1. Ca2PdIn3 (space group P63/mmc): DFT (r2SCAN) Ca-site V_zz 0.67 ×10²¹ V/m², η of the EFG at Ca 0.00, magnitude of the Ca quadrupole coupling constant 0.665 MHz, position of the highest-frequency peak in the calcium NQR spectrum 0.143 MHz, In-site V_zz -9.12 ×10²¹ V/m², η of the EFG at In 0.41
2. ordered Sn₃AsTe₁.₅S₀.₅ (space group C2/m, No. 12): r²SCAN+rVV10 As-site V_zz -2.93 ×10²¹ V/m², η of the EFG at As 0.56, magnitude of the As quadrupole coupling constant 22.1 MHz, position of the highest-frequency peak in the arsenic NQR spectrum 11.6 MHz, S-site V_zz -1.90 ×10²¹ V/m², η of the EFG at S 0.74